When 2H-aluminum phosphide is calculated with HSE06, the calculated band gap is 2.7 eV. Experiment gives AlP (F-43m) a band gap of 2.42 eV (298 K).

When NaScS$_2$ [P6$_3$/mmc, no. 194] is calculated with HSE06, the calculated band gap is 2.7 eV.